1. AgAlCd$_{2}$Se$_{4}$ [I-42m, tetragonal]: a model fitted to full electron-phonon transport (PBEsol, on bands fitted to HSE06's, with spin-orbit coupling) optimal orientation-averaged p-type S²σ from a model fitted to full e-ph matrix elements 6.6 μW/(cm K²)
2. S$_{4}$SnZn$_{2}$ [I-42m, tetragonal]: a model fitted to full electron-phonon transport (PBEsol, on bands fitted to HSE06's, with spin-orbit coupling) optimal orientation-averaged p-type S²σ from a model fitted to full e-ph matrix elements 10 μW/(cm K²)
3. ReAlGe [P4/nmm], carriers: holes: a model fitted to full electron-phonon transport (PBEsol, on bands fitted to HSE06's, with spin-orbit coupling) optimal orientation-averaged p-type S²σ from a model fitted to full e-ph matrix elements 17 μW/(cm K²)
4. Zn2SeS [P-4m2]: a model fitted to full electron-phonon transport (PBEsol, on bands fitted to HSE06's, with spin-orbit coupling) optimal orientation-averaged p-type S²σ from a model fitted to full e-ph matrix elements 7.3 μW/(cm K²)